DFT results

crystal  symmetry  functional  result
LaNiAl2  Cmmm  r²SCAN  conventional cell volume (Z = 4) 326.6 Å³
KCoCrF6  P-1  r²SCAN+U  conventional cell volume (Z = 2) 275.0 Å³
HfTa2Al2  P4/mbm  MACE-MPA-0 (machine-learned potential)  conventional cell volume (10 atoms) 176.0 Å³; volume per atom 17.60 Å³
TiCr2  P6/mmm  r²SCAN  conventional cell volume (3 atoms) 46.74 Å³; volume per atom 15.58 Å³
TaAl  C2/m  GGA-PBEsol  conventional cell volume 132.8 Å³; number of formula units Z 4; volume per atom 16.60 Å³
LaYCu2O2Te2  P4mm  HSE  conventional cell volume 157.1 Å³; number of atoms in the cell 8
Ca2Bi2O4IBr  Pm  GGA-PBEsol  conventional cell volume 202.8 Å³; number of formula units Z 1
Y3SiN  Cmcm  r²SCAN  conventional cell volume 417.4 Å³; number of formula units Z 4; volume per atom 20.87 Å³
YFe3Co2  P6/mmm  r²SCAN+rVV10  conventional cell volume (Z = 1) 86.16 Å³; volume per atom 14.36 Å³
MnGeTe3  R-3  r²SCAN+rVV10  conventional cell volume (hexagonal axes, 30 atoms) 852.3 Å³
hexagonal sodium bismuthide  P63/mmc  r²SCAN  conventional cell volume 245.9 Å³; number of formula units Z 2
Al2SbAs  F-43m  GGA-PBEsol  conventional cell volume 1668 Å³; number of formula units Z 16